First-principles data

Formula; Space group; Theory; Shear modulus [GPa]; Young's modulus [GPa]
Mg6RuO8 (magnesium ruthenium oxide); Fm-3m; r2SCAN; 100; 244